First-principles data

Within GGA-PBE, zirconium disulfide (space group #137) is found to have a conventional cell volume of 124.9 Å³ and a number of formula units Z of 2.
Within r²SCAN, Sc3MnIn3Ge2 (space group #189) is found to have a conventional cell volume of 180.8 Å³ and a number of atoms in the cell of 9.
Hg2Be4SeTe5 (space group #156) was studied in BEEF-vdW, where its conventional cell volume equals 318.0 Å³, its number of formula units Z equals 1 and its volume per atom equals 26.50 Å³.
Pd4Au (space group #71) was studied in HSEsol, where its conventional cell volume (10 atoms) equals 149.4 Å³.
cesium hexafluoroniobate (space group #225) was studied in r²SCAN, where its conventional cell volume equals 955.5 Å³, its number of atoms in the cell equals 32 and its volume per atom equals 29.86 Å³.
TaPt (space group #63) was studied in EAM (force field), where its conventional cell volume (8 atoms) equals 136.2 Å³.
PdCuAl2 (space group #225) was studied in MACE-MPA-0 (machine-learned potential), where its conventional cell volume equals 220.4 Å³ and its number of atoms in the cell equals 16.
Within r2SCAN+U+rVV10, Rb3Cr2Cl7 (space group I4/mmm) is found to have a conventional cell volume of 632.2 Å³ and a number of atoms in the cell of 24.
sinoite (disilicon dinitride oxide) was studied in SevenNet-0+D3(BJ) (machine-learned potential), where its conventional cell volume equals 238.2 Å³, its number of atoms in the cell equals 20 and its volume per atom equals 11.91 Å³.
CsCl5 (space group I4/mmm) was studied in r2SCAN+rVV10, where its conventional cell volume (12 atoms) equals 387.1 Å³.
Within r²SCAN, CaRhO6Br (space group #149) is found to have a conventional cell volume (9 atoms) of 111.5 Å³.
Within r2SCAN+rVV10, 1T-platinum ditelluride is found to have a conventional cell volume of 75.06 Å³, a number of formula units Z of 1 and a volume per atom of 25.02 Å³.
Within PET-MAD-S 1.6+D3(BJ) (machine-learned potential), In6PAs3Sb2 (space group #25) is found to have a conventional cell volume of 354.2 Å³ and a number of formula units Z of 1.
FeIrO4 (space group #109) was studied in GGA-PBEsol, where its conventional cell volume (24 atoms) equals 229.7 Å³ and its volume per atom equals 9.572 Å³.
Within GGA-PBEsol, Ir3CuAl4 (space group #123) is found to have a conventional cell volume (8 atoms) of 106.3 Å³ and a volume per atom of 13.28 Å³.
Within r2SCAN+rVV10, GaSiAsSe (space group #160) is found to have a conventional cell volume (hexagonal axes) of 284.3 Å³ and a number of atoms in the cell of 12.